Task: estimate the r²SCAN with HSE06 band edges result for the F_i defect in orthorhombic PtF4 (space group #43).
Answer: number of unpaired electrons in the +1 charge state 0.00, number of unpaired electrons in the 0 charge state 1 and number of unpaired electrons in the -1 charge state 0.00

Task: estimate the r²SCAN with HSE06 band edges result for the Ni_Zn defect in tetragonal ordered Hg0.5Zn0.5S (space group #115) (remark: further charges may be stable).
Answer: number of unpaired electrons in the +1 charge state 3 and number of unpaired electrons in the 0 charge state 2

Q: What does r²SCAN with HSE06 band edges give for the C_O defect in epsilon-Ag2V4O11 (lattice site 4i, frac. coords [0.32, 0, 0.36]) (remark: further charges may be stable)?
A: The number of unpaired electrons in the +4 charge state is 0.00 and the number of unpaired electrons in the +3 charge state is 1.

Task: estimate the r²SCAN+rVV10 with HSE06 band edges result for Fe on Zn's site in ZnSiSb2 (space group I-42d).
Answer: number of unpaired electrons in the 0 charge state 4 and number of unpaired electrons in the -1 charge state 3

Q: What does r²SCAN with HSE06 band edges give for the V_As defect in orthorhombic CoAsS (space group #31) (remark: further charges may be stable)?
A: The number of unpaired electrons in the -2 charge state is 1.

Q: What does r²SCAN with HSE06 band edges give for interstitial B in PKU-5 (Al4B6O15) (remark: further charges may be stable)?
A: The number of unpaired electrons in the +3 charge state is 0.00, the number of unpaired electrons in the +1 charge state is 0.00, the number of unpaired electrons in the 0 charge state is 1, the number of unpaired electrons in the -1 charge state is 0.00 and the number of unpaired electrons in the -3 charge state is 0.00.

Task: estimate the r²SCAN with HSE06 band edges result for the W_Ta defect in trigonal BaTa2O6 (space group #162).
Answer: number of unpaired electrons in the +1 charge state 0.00, number of unpaired electrons in the 0 charge state 1, number of unpaired electrons in the -1 charge state 0.00 and number of unpaired electrons in the -2 charge state 1

Q: What does r²SCAN+rVV10 with HSE06 band edges give for the Mg_i defect in trigonal ordered MgTe0.5Se0.5 (space group #156) (remark: further charges may be stable)?
A: The number of unpaired electrons in the +2 charge state is 0.00 and the number of unpaired electrons in the +1 charge state is 1.

Task: estimate the r²SCAN with HSE06 band edges result for the F_O defect in orthorhombic W2O3(PO4)2 (space group #62) (4c position, (x, y, z) = (0.49, 0.25, 0.11)) (remark: further charges may be stable).
Answer: number of unpaired electrons in the +1 charge state 0.00 and number of unpaired electrons in the 0 charge state 1

Q: What does r²SCAN with HSE06 band edges give for Ba on Cs's site in CsSbF6 (space group R-3)?
A: The number of unpaired electrons in the +1 charge state is 0.00, the number of unpaired electrons in the 0 charge state is 1 and the number of unpaired electrons in the -1 charge state is 0.00.

Q: What does r²SCAN+rVV10 with HSE06 band edges give for the V_O defect in tetragonal Rb2K2OI2 (space group #139) (remark: further charges may be stable)?
A: The number of unpaired electrons in the +2 charge state is 0.00, the number of unpaired electrons in the +1 charge state is 1 and the number of unpaired electrons in the 0 charge state is 0.00.

Q: What does r²SCAN with HSE06 band edges give for Ca on Ge's site in CaGe2O5 (space group P-1) (site 1a at 0 0 0)?
A: The number of unpaired electrons in the -1 charge state is 1 and the number of unpaired electrons in the -2 charge state is 0.00.

Task: estimate the r²SCAN+rVV10 with HSE06 band edges result for Mn on Ta's site in Ta2PdS6 (space group C2/m) (remark: further charges may be stable).
Answer: number of unpaired electrons in the 0 charge state 2

Task: estimate the r²SCAN with HSE06 band edges result for the F_O defect in double perovskite La2MgPtO6 (Wyckoff 4e, x = 0.34, y = 0.21, z = 0.04).
Answer: number of unpaired electrons in the +1 charge state 0.00, number of unpaired electrons in the 0 charge state 1 and number of unpaired electrons in the -1 charge state 0.00

Task: estimate the r²SCAN+rVV10 with HSE06 band edges result for the Ga_Ge defect in triclinic ordered GeSe0.25S0.75 (space group #2) (lattice site 2i, frac. coords [0.38, 0.25, 0.88]).
Answer: number of unpaired electrons in the 0 charge state 1 and number of unpaired electrons in the -1 charge state 0.00

Task: estimate the r²SCAN with HSE06 band edges result for the V_O defect in rhombohedral BaZr(BO3)2 (space group #148) (remark: further charges may be stable).
Answer: number of unpaired electrons in the +2 charge state 0.00, number of unpaired electrons in the 0 charge state 0.00, number of unpaired electrons in the -1 charge state 1 and number of unpaired electrons in the -2 charge state 0.00

Q: What does r²SCAN+rVV10 with HSE06 band edges give for the V_O defect in monoclinic SI2O6 (space group #15) (8f site at (0.22, 0.49, 0.14))?
A: The number of unpaired electrons in the 0 charge state is 0.00, the number of unpaired electrons in the -1 charge state is 1 and the number of unpaired electrons in the -2 charge state is 0.00.

Task: estimate the r²SCAN with HSE06 band edges result for the In_i defect in chalcopyrite CuInSe2 (space group #122) (remark: further charges may be stable).
Answer: number of unpaired electrons in the +2 charge state 1 and number of unpaired electrons in the +1 charge state 0.00

Q: What does r²SCAN with HSE06 band edges give for the Ge_i defect in monoclinic CaGe4O9 (space group #5)?
A: The number of unpaired electrons in the +4 charge state is 0.00, the number of unpaired electrons in the +2 charge state is 0.00, the number of unpaired electrons in the +1 charge state is 1, the number of unpaired electrons in the 0 charge state is 0.00 and the number of unpaired electrons in the -2 charge state is 0.00.

Q: What does r²SCAN with HSE06 band edges give for the Al_i defect in delafossite AgAlO2 (space group #166) (remark: further charges may be stable)?
A: The number of unpaired electrons in the +3 charge state is 0.00, the number of unpaired electrons in the +2 charge state is 1 and the number of unpaired electrons in the +1 charge state is 0.00.

Task: estimate the r²SCAN with HSE06 band edges result for the Ge_i defect in monoclinic Ge(TeO3)2 (space group #14) (remark: further charges may be stable).
Answer: number of unpaired electrons in the +4 charge state 0.00, number of unpaired electrons in the +2 charge state 0.00, number of unpaired electrons in the +1 charge state 1 and number of unpaired electrons in the 0 charge state 0.00

Task: estimate the r²SCAN with HSE06 band edges result for S on Cd's site in CdBeS2 (space group Pna21).
Answer: number of unpaired electrons in the +2 charge state 0.00, number of unpaired electrons in the +1 charge state 1, number of unpaired electrons in the 0 charge state 0.00, number of unpaired electrons in the -1 charge state 1 and number of unpaired electrons in the -2 charge state 0.00

Q: What does r²SCAN+rVV10 with HSE06 band edges give for N on S's site in Ge2SeS (space group P21/m) (remark: further charges may be stable)?
A: The number of unpaired electrons in the 0 charge state is 1 and the number of unpaired electrons in the -1 charge state is 0.00.

Q: What does r²SCAN+rVV10 with HSE06 band edges give for the Sn_Na defect in orthorhombic K3Na2SnP3 (space group #64) (Wyckoff 8d, x = 0.24, y = 0, z = 0)?
A: The number of unpaired electrons in the +3 charge state is 0.00, the number of unpaired electrons in the +2 charge state is 1, the number of unpaired electrons in the +1 charge state is 0.00 and the number of unpaired electrons in the 0 charge state is 1.

Q: What does r²SCAN with HSE06 band edges give for the Cu_Nb defect in monoclinic CuNb3O8 (space group #14) (Wyckoff 4e, x = 0.25, y = 0.75, z = 0.42) (remark: further charges may be stable)?
A: The number of unpaired electrons in the -3 charge state is 1 and the number of unpaired electrons in the -4 charge state is 0.00.

Q: What does r²SCAN with HSE06 band edges give for interstitial S in NaBS2 (space group R-3c)?
A: The number of unpaired electrons in the +2 charge state is 0.00, the number of unpaired electrons in the +1 charge state is 1, the number of unpaired electrons in the 0 charge state is 0.00 and the number of unpaired electrons in the -2 charge state is 0.00.

Task: estimate the r²SCAN with HSE06 band edges result for the W_Ta defect in monoclinic Ta2O5 (space group #8) (Wyckoff position 2a (0.48, 0, 0.45)).
Answer: number of unpaired electrons in the +1 charge state 0.00 and number of unpaired electrons in the 0 charge state 1

Task: estimate the r²SCAN with HSE06 band edges result for the N_O defect in delafossite CuRhO2.
Answer: number of unpaired electrons in the 0 charge state 1 and number of unpaired electrons in the -1 charge state 0.00

Task: estimate the r²SCAN with HSE06 band edges result for interstitial O in anatase TiO2 (space group I41/amd) (remark: further charges may be stable).
Answer: number of unpaired electrons in the +3 charge state 1, number of unpaired electrons in the 0 charge state 0.00 and number of unpaired electrons in the -2 charge state 0.00

Task: estimate the r²SCAN+rVV10 with HSE06 band edges result for C on O's site in α-MoO3 (space group Pnma) (site 4c at 0.09 0.25 0.52).
Answer: number of unpaired electrons in the +3 charge state 1, number of unpaired electrons in the +2 charge state 0.00 and number of unpaired electrons in the +1 charge state 1

Task: estimate the r²SCAN with HSE06 band edges result for interstitial Mo in wurtzite GaN (space group P63mc) (remark: further charges may be stable).
Answer: number of unpaired electrons in the +4 charge state 0.00, number of unpaired electrons in the +3 charge state 3, number of unpaired electrons in the +2 charge state 2 and number of unpaired electrons in the +1 charge state 1

Q: What does r²SCAN+rVV10 with HSE06 band edges give for the S_Mo defect in 3R-MoS2 (space group #160)?
A: The number of unpaired electrons in the 0 charge state is 0.00, the number of unpaired electrons in the -1 charge state is 1 and the number of unpaired electrons in the -2 charge state is 0.00.